1. NbV2Al (Fm-3m), absolute temperature 600 K: r2SCAN cubic anharmonic force as a percentage of the harmonic force at classical thermal displacements 14, percent of heat-carrying phonon scattering due to four-phonon processes 13, percentage of κ_lat carried by phonon coherences 1
2. YPdGe2 (R-3m): r2SCAN D(EF) 0.29 per eV per atom
3. Ta5W4B2 (Cmmm), spin-orbit: if heavy: the bands' velocities (r²SCAN, with PBEsol's spin-orbit correction) unscreened free-carrier plasma energy (r2SCAN meta-GGA, any SOC correction included) 5.30 eV
4. K4OBr2 (I4/mmm), S_Br, on 1 of 10 sublattice sites: r²SCAN+D3(BJ) calculated largest gap near EF 1.815 eV, calculated E_LUMO − E_HOMO 0.000 eV
5. 3R-MoSeS (R3m): r²SCAN and r²SCAN+rVV10 ordinary index of refraction no (E ⊥ c) 3.949, n (E ∥ c) 2.547
6. Gd2GaHf3N3 (C2/m): r2SCAN mean atomic volume 15.9 Å3/atom
7. Bi2SSe2 (R3m), atomically thin sheet, thickness of 3 layers: rVV10 energy of cleavage 0.43 J m-2
8. AgMo6Te6 (C2/m): r²SCAN+rVV10 B0 38 GPa
9. ordered In0.75Al0.25Sb (P-43m), Mg_In, at the allowed chemical potentials that minimize its formation energy: r²SCAN+rVV10 with HSE06 band edges formation energy at the VBM for charge state 0 0.70 eV, formation energy at the VBM for charge state -1 0.72 eV
10. Cd2SnSiP4 (I-4), In on Cd's site, site 2a at 0 0 0: HSE06 donor level (0/+1) above Ev 1.94 eV, donor level (0/+1) below Ec 0.01 eV
11. TaW3Se8 (Imm2), +0.5% uniaxial strain along [100]: GFN1-xTB (tight binding) DOS near EF (about ±0.4 eV) 0.349 states/eV per atom, elastic strain energy 0.236 meV atom⁻¹, applied uniaxial stress (σ > 0 for tension) 0.814 GPa
12. BaAl4S7 (Pmn2_1): evGW0 from r²SCAN minimum vertical QP gap in eigenvalue-only self-consistent GW with fixed W (evGW0) 5.45 eV